Simulation summary

Task: estimate the r2SCAN meta-GGA result for Al3B2As4Sb (space group R3m, no. 160).
Answer: lowest optical phonon at the zone centre (negative if imaginary) 43.68 cm⁻¹

Q: What does HSE06 hybrid DFT give for the (100) surface plane of FeIn3Ti2O10 (space group P21, no. 4) (O-terminated, with O and 2 O beneath, from the bulk band edges)?
A: The surface ionization energy is 7.37 eV.